Computed values

| crystal | symmetry | method | result | experiment |
|---|---|---|---|---|
| rhombohedral CoCrO₃ | R3̄ | r2SCAN+U and HSE06 | high-frequency dielectric constant 6.20; ionic dielectric constant ε_ion 3.49; refractive index (RI) 2.49; birefringence Δn 0.051; electronic zero-frequency reflectivity R(0) 0.182; electronic contribution to the polarizability 6.90 Å³ per formula unit | - |
| orthorhombic Rb₂MnTe₂ | Ibam | r2SCAN+rVV10 and HSE06 | high-frequency dielectric constant 4.14; ionic dielectric constant ε_ion 2.66; refractive index (RI) 2.03; birefringence Δn 0.178; electronic zero-frequency reflectivity R(0) 0.116; electronic contribution to the polarizability 23.6 Å³ per formula unit | - |
| Al2SnO4 | Ama2 | r2SCAN | high-frequency dielectric constant 3.46; ionic dielectric constant ε_ion 7.23; refractive index (RI) 1.86; birefringence Δn 0.097; electronic zero-frequency reflectivity R(0) 0.091; electronic contribution to the polarizability 10.6 Å³ per formula unit | - |
| monoclinic BaC₂ | C2/c | HSE06 | high-frequency dielectric constant 3.28; refractive index (RI) 1.81; birefringence Δn 0.074; electronic zero-frequency reflectivity R(0) 0.083; electronic contribution to the polarizability 7.22 Å³ per formula unit | - |
| orthorhombic Ca₄Mn₂O₇ | Cmce | r2SCAN+U and HSE06 | high-frequency dielectric constant 4.06; ionic dielectric constant ε_ion 11.9; refractive index (RI) 2.02; birefringence Δn 0.058; electronic zero-frequency reflectivity R(0) 0.113; electronic contribution to the polarizability 19.5 Å³ per formula unit | - |
| monoclinic Cr(SeO₃)₂ | P2₁/c | r2SCAN+U and HSE06 | high-frequency dielectric constant 4.31; ionic dielectric constant ε_ion 11.3; refractive index (RI) 2.08; birefringence Δn 0.195; electronic zero-frequency reflectivity R(0) 0.122; electronic contribution to the polarizability 16.2 Å³ per formula unit | - |
| monoclinic Cu₂ZnSiTe₃S | Cm | HSE06 | high-frequency dielectric constant 8.45; refractive index (RI) 2.91; birefringence Δn 0.144; electronic zero-frequency reflectivity R(0) 0.238; electronic contribution to the polarizability 32.9 Å³ per formula unit | - |
| wurtzite AlSb | - | HSE06 | high-frequency dielectric constant 9.81; refractive index (RI) 3.13; birefringence Δn 0.071; electronic zero-frequency reflectivity R(0) 0.266; electronic contribution to the polarizability 10.4 Å³ per formula unit | AlSb (F-43m): refractive index = 3.5 (at the band gap energy); AlSb (zincblende, F-43m): electronic permittivity = 10.24 (from refractive index) |
| ScVF6 | Fm-3m | HSE06 | high-frequency dielectric constant 2.14; refractive index (RI) 1.46; birefringence Δn 0.000; electronic zero-frequency reflectivity R(0) 0.035; electronic contribution to the polarizability 8.10 Å³ per formula unit | - |
| monoclinic Ca₃Cu₃(AsO₄)₄ | P2₁/c | r2SCAN and HSE06 | high-frequency dielectric constant 3.12; ionic dielectric constant ε_ion 11.0; refractive index (RI) 1.77; birefringence Δn 0.072; electronic zero-frequency reflectivity R(0) 0.077; electronic contribution to the polarizability 33.9 Å³ per formula unit | - |
| cubic Ba₄P₂S | Fd3̄m | r2SCAN and r2SCAN+rVV10 | high-frequency dielectric constant 4.99; ionic dielectric constant ε_ion 4.86; refractive index (RI) 2.23; birefringence Δn 0.000; electronic zero-frequency reflectivity R(0) 0.146; electronic contribution to the polarizability 39.9 Å³ per formula unit | - |
| orthorhombic Ce(AsO₄)F | Pnma | r2SCAN | high-frequency dielectric constant 4.39; ionic dielectric constant ε_ion 12.3; refractive index (RI) 2.10; birefringence Δn 0.127; electronic zero-frequency reflectivity R(0) 0.125; electronic contribution to the polarizability 13.1 Å³ per formula unit | - |